Simulation summary

r²SCAN run on Sc12Fe6Sb (space group Im-3) finished: Vzz at the Sb nucleus = 0.00 ×10²¹ V/m²
r²SCAN run on Y₂NiAu₃ (space group Pmm2, orthorhombic) finished: Vzz at the Ni nucleus = -4.53 ×10²¹ V/m², EFG asymmetry parameter η at the Ni site = 0.92, magnitude of e²qQ/h at the Ni site = 17.8 MHz, highest zero-field quadrupole resonance frequency of the Ni nuclei = 10.1 MHz
r²SCAN run on Zr₃TlS (space group Cmcm, orthorhombic) finished: Vzz at the Tl nucleus = 21.8 ×10²¹ V/m², EFG asymmetry parameter η at the Tl site = 0.50, Vzz at the S nucleus = -1.74 ×10²¹ V/m², EFG asymmetry parameter η at the S site = 0.49, magnitude of e²qQ/h at the S site = 2.93 MHz, highest zero-field quadrupole resonance frequency of the S nuclei = 1.52 MHz
r²SCAN run on V2CoRh (space group P4/mmm) finished: Vzz at the V nucleus = 1.11 ×10²¹ V/m², EFG asymmetry parameter η at the V site = 0.00, magnitude of e²qQ/h at the V site = 1.39 MHz, highest zero-field quadrupole resonance frequency of the V nuclei = 0.299 MHz, Vzz at the Co nucleus = -0.51 ×10²¹ V/m², EFG asymmetry parameter η at the Co site = 0.00
r²SCAN run on Ba₂Mn₃Bi₂O₂ (space group I4/mmm, tetragonal) finished: Vzz at the Ba nucleus = 0.72 ×10²¹ V/m², EFG asymmetry parameter η at the Ba site = 0.36, magnitude of e²qQ/h at the Ba site = 4.09 MHz, highest zero-field quadrupole resonance frequency of the Ba nuclei = 2.09 MHz, Vzz at the Bi nucleus = 7.73 ×10²¹ V/m², EFG asymmetry parameter η at the Bi site = 0.13
r²SCAN run on YRuZn₂ (space group Pnma, orthorhombic) finished: Vzz at the Zn nucleus = 7.22 ×10²¹ V/m², EFG asymmetry parameter η at the Zn site = 0.57, magnitude of e²qQ/h at the Zn site = 21.3 MHz, highest zero-field quadrupole resonance frequency of the Zn nuclei = 6.05 MHz
r²SCAN run on Cu₆AlO₈Cl (space group R3̄m, rhombohedral) finished: Vzz at the Al nucleus = 2.36 ×10²¹ V/m², EFG asymmetry parameter η at the Al site = 0.00, magnitude of e²qQ/h at the Al site = 8.38 MHz, highest zero-field quadrupole resonance frequency of the Al nuclei = 2.51 MHz, Vzz at the Cl nucleus = 0.60 ×10²¹ V/m², EFG asymmetry parameter η at the Cl site = 0.00
r²SCAN run on Sc₂NiAuC (space group P4/mmm, tetragonal) finished: Vzz at the Sc nucleus = -8.05 ×10²¹ V/m², EFG asymmetry parameter η at the Sc site = 0.06, magnitude of e²qQ/h at the Sc site = 42.8 MHz, highest zero-field quadrupole resonance frequency of the Sc nuclei = 9.17 MHz, Vzz at the Ni nucleus = -5.48 ×10²¹ V/m², EFG asymmetry parameter η at the Ni site = 0.00
r2SCAN+rVV10 run on FrBS2 (space group R-3c) finished: Vzz at the Fr nucleus = 4.61 ×10²¹ V/m², EFG asymmetry parameter η at the Fr site = 0.97, Vzz at the B nucleus = 2.35 ×10²¹ V/m², EFG asymmetry parameter η at the B site = 0.39, magnitude of e²qQ/h at the B site = 2.31 MHz, highest zero-field quadrupole resonance frequency of the B nuclei = 1.18 MHz
r2SCAN+rVV10 run on ZnInAlTe₂Se₂ (space group C2, monoclinic) finished: Vzz at the Zn nucleus = 1.09 ×10²¹ V/m², EFG asymmetry parameter η at the Zn site = 0.99, magnitude of e²qQ/h at the Zn site = 3.20 MHz, highest zero-field quadrupole resonance frequency of the Zn nuclei = 0.849 MHz, Vzz at the In nucleus = 1.91 ×10²¹ V/m², EFG asymmetry parameter η at the In site = 0.57
r2SCAN+rVV10 run on Ba₃In₄Bi₄ (space group Immm, orthorhombic) finished: Vzz at the In nucleus = -5.45 ×10²¹ V/m², EFG asymmetry parameter η at the In site = 0.92, magnitude of e²qQ/h at the In site = 102 MHz, highest zero-field quadrupole resonance frequency of the In nuclei = 15.7 MHz
r2SCAN+U run on BaNi(PO₄)₂ (space group P3̄, trigonal) finished: Vzz at the Ba nucleus = 7.90 ×10²¹ V/m², EFG asymmetry parameter η at the Ba site = 0.00, magnitude of e²qQ/h at the Ba site = 45.1 MHz, highest zero-field quadrupole resonance frequency of the Ba nuclei = 22.5 MHz, Vzz at the Ni nucleus = -1.25 ×10²¹ V/m², EFG asymmetry parameter η at the Ni site = 0.00